{"compound": "orthorhombic AgGeTe2", "space_group": "#31", "method": "r²SCAN+rVV10", "band center ε_5s − EF of occupied Te states [eV]": -11.32, "Te 5p orbital occupancy per atom": 4.3, "band center ε_5p − EF of occupied Te states [eV]": -2.79}
{"compound": "tetragonal Mg30MnAlO32", "space_group": "#123", "method": "r²SCAN+U", "band center ε_3d − EF of occupied Mn states [eV]": -2.62, "Al 3p orbital occupancy per atom": 0.7, "band center ε_3p − EF of occupied Al states [eV]": -9.19, "O 2p orbital occupancy per atom": 5.5, "band center ε_2p − EF of occupied O states [eV]": -7.40}
{"compound": "rhombohedral TlMnSe2", "space_group": "#166", "method": "r²SCAN", "band center ε_4p − EF of occupied Se states [eV]": -2.94}
{"compound": "Fr4CuSb2Cl12", "space_group": "C2/m", "method": "r²SCAN+rVV10", "band center ε_3p − EF of occupied Cl states [eV]": -3.01}
{"compound": "La2Ni3IrAs4", "space_group": "P-4m2", "method": "r²SCAN", "band center ε_5d − EF of occupied Ir states [eV]": -3.10, "As 4s orbital occupancy per atom": 1.6, "band center ε_4s − EF of occupied As states [eV]": -11.88, "As 4p orbital occupancy per atom": 3.6, "band center ε_4p − EF of occupied As states [eV]": -4.35}
{"compound": "hexagonal EuAgSb", "space_group": "#194", "method": "r²SCAN+rVV10", "band center ε_5s − EF of occupied Sb states [eV]": -9.98, "Sb 5p orbital occupancy per atom": 3.9, "band center ε_5p − EF of occupied Sb states [eV]": -2.83}
{"compound": "La4YS4", "space_group": "I4/m", "method": "r²SCAN+rVV10", "band center ε_3p − EF of occupied S states [eV]": -4.69}
{"compound": "monoclinic La6SiP2S3", "space_group": "#12", "method": "r²SCAN+rVV10", "band center ε_3p − EF of occupied P states [eV]": -2.47, "S 3p orbital occupancy per atom": 4.6, "band center ε_3p − EF of occupied S states [eV]": -4.23}
{"compound": "monoclinic Th2BeSiC", "space_group": "#11", "method": "r²SCAN", "band center ε_2p − EF of occupied C states [eV]": -2.68}
{"compound": "monoclinic RbMnP2S7", "space_group": "#5", "method": "r²SCAN+rVV10", "band center ε_3p − EF of occupied S states [eV]": -3.25}
{"compound": "monoclinic Hf4CTe5", "space_group": "#12", "method": "r²SCAN", "band center ε_5p − EF of occupied Te states [eV]": -2.79}
{"compound": "rhombohedral La8GeTe4S3", "space_group": "#166", "method": "r²SCAN+rVV10", "band center ε_4p − EF of occupied Ge states [eV]": -1.63, "Te 5s orbital occupancy per atom": 1.6, "band center ε_5s − EF of occupied Te states [eV]": -11.91, "Te 5p orbital occupancy per atom": 4.4, "band center ε_5p − EF of occupied Te states [eV]": -3.60, "S 3p orbital occupancy per atom": 4.5}